DFT results

Calculations on RbNaPdC₂ in P3m1 with PBEsol yield a unit cell volume of 113.6 Å³ and a number of atoms in the cell of 5.
Calculations on InGaSTe in P1 with HSE06+D3 yield a cell volume of 116.2 Å³, a number of formula units Z of 1 and a volume per atom of 29.04 Å³.